Mg2Y2ZnAu3 (space group I4mm); PET-MAD-S 1.6 (machine-learned potential); G_H 26.90 GPa; isotropic Young's modulus in the Voigt–Reuss–Hill (VRH) scheme 71.60 GPa; elastic stiffness constant C11 114.7 GPa; elastic stiffness constant C12 25.76 GPa; elastic stiffness constant C13 62.64 GPa; elastic stiffness constant C33 113.6 GPa
Ca₃AgZn₂ (space group P4/mmm); DFT-r2SCAN; average interband ε₂ between 800 and 2500 nm 14